r²SCAN+rVV10 gives CsKNbSe₂S (C2/m) an E(VB) − E(VB−1) of 1.30 eV.
r²SCAN+rVV10 predicts that Ni_Cu (next to 8 Al and 3 Co) in IrCoCu₂Al₆ (P3m1) (dopant: Ni, 25%) has a density of states within about 0.4 eV of the Fermi energy of 0.331 states/eV per atom.
r2SCAN meta-GGA gives ZrSn2O6 (Cmmm) a ΔH_f of -2.5 eV atom⁻¹.
r2SCAN meta-GGA gives CaTiIr₂Al (I-4m2) (remark: metallic, and in good metals electrons carry most of the heat) a ratio of bulk modulus to shear modulus of 3.36, a longitudinal elastic wave velocity (v_l) of 4.60 km/s, a sound velocity v_T (shear mode) of 2.13 km/s, a Debye velocity of 2.39 km/s, a Θ_D of 269 K and a minimum lattice thermal conductivity of 0.70 W/mK.
r2SCAN meta-GGA gives Ga3Cm(BO3)4 (R32) a m_h (∥ ab) of 4.1 m0 and a c-axis hole effective mass of 13 m0.
r²SCAN with spin–orbit coupling predicts that PbCl2-type ThS2 (Pnma) has an intrinsic electrical conductivity in the a direction divided by the relaxation time at 900 K of 0.0013 ×10¹⁸ per Ω m s, an intrinsic b-axis conductivity normalised by the relaxation time τ at 900 K of 0.0011 ×10¹⁸ per Ω m s and a c-axis electrical conductivity per relaxation time σ/τ of the undoped material at 900 K of 0.0014 ×10¹⁸ per Ω m s.
r2SCAN meta-GGA predicts that BaCuO₂ (Cmcm) (remark: without LO-TO splitting) has a highest phonon wavenumber at q = 0 (without LO–TO splitting) of 576 cm-1.
HSE06 hybrid DFT gives Cuᵢ in non-crystalline NbO (atomic ratio Nb:O = 28.6:71.4) (remark: this method missed its lab check; a learned potential made the glass) a σ[ε_vert(+3→+2) − E_VBM] over sites of 0.20 eV, a σ[ε_vert(+2→+1) − E_VBM] over sites of 0.42 eV and a σ[ε_vert(+1→+2) − E_VBM] over sites of 0.26 eV.
HSE06 hybrid DFT predicts that HfTiSi₂S₈ (I-4m2) (ε_[100] = -1.5%, uniaxial) has a theoretical minimum direct energy gap of 2.034 eV.
r²SCAN+rVV10 predicts that C₈H₁₁N₅O₃ (P-1) has an E(VB) − E(VB−1) of 0.02 eV.
perturbation theory (r²SCAN) predicts that ordered Mg₀.₂Zn₀.₈S (I-4) (temperature: 600, bands: hse06, carriers: electrons, doping: 19) has an ion-clamped dielectric constant passed to AMSET of 5.0.
r²SCAN+rVV10 predicts that C14H18N2O4S (P-1) has a n(C 2p) per atom summed over filled states of 2.8, a DOS-weighted average of E − E_VBM over occupied C 2p states of -5.38 eV, a n(H 1s) per atom summed over filled states of 0.7, a DOS-weighted average of E − E_VBM over occupied H 1s states of -5.86 eV, a n(O 2p) per atom summed over filled states of 4.7 and a DOS-weighted average of E − E_VBM over occupied O 2p states of -3.66 eV.
rMS-RPBEl gives a (010)-oriented TiNbRu₃Al surface (Amm2) (film thickness 6.4 Å) a work function Φ of 4.4 eV.
r2SCAN meta-GGA gives C₂₆H₁₈Se₂ (P-1) (external pressure of 2 GPa) a theoretical electronic band gap of 1.9 eV.
MS2 gives a (0001)-oriented Mg₃V₂O₈ surface (R-3m) (film thickness 4.6 Å) (remark: doubtful: it includes the strain energy of another functional's geometry) an E_surf of 2.1 J/m^2.
r²SCAN+rVV10 with HSE06 band edges predicts that cubic InP (110) covered by B3 BeTe (110) has a valence band discontinuity ΔE_v (positive if higher in the film) of 0.03 eV and a conduction band discontinuity ΔE_c (positive if higher in the film) of 1.04 eV.
HSE06 hybrid DFT predicts that PbCoRuO₆ (P312) has a theoretical electronic band gap of 0.9 eV.
HSE06 hybrid DFT predicts that Sb₄O₇ (P-1) (remark: without LO-TO splitting) has a highest phonon wavenumber at q = 0 (without LO–TO splitting) of 803 cm-1.
r2SCAN meta-GGA gives Ca3Sc2Ge3O12 (Ia-3d) a ΔH_f of -2.9 eV atom⁻¹.
r²SCAN with HSE06 band edges gives V_S in Al₂CS (I-42d) (growth conditions giving the lowest defect formation energy) (remark: further charges may be stable) a defect formation energy with E_F halfway between the VBM and CBM of 1.69 eV.
DD-r²SCANH with spin-orbit coupling gives LiGa₂AsTe₂ (Cmc2₁) a theoretical electronic band gap of 1.4 eV.
r²SCAN+U, scaled to measurement gives scheelite-type CaMoO₄ (I4₁/a) a Mn²⁺ luminescence energy from r2SCAN+U of 2.24 eV.
r²SCAN+rVV10 predicts that K₂LaBiS₄ (P2/m) has a ΔH_f of -1.6 eV atom⁻¹.
r2SCAN meta-GGA gives a neutral Zn vacancy (5-fold site) in Sr2Zn3Ga4Si (P-4m2) (30-atom cell) an average outward movement of the atoms coordinating the defect site of -0.141 Å and a maximum host-atom displacement Δr_max of 0.176 Å.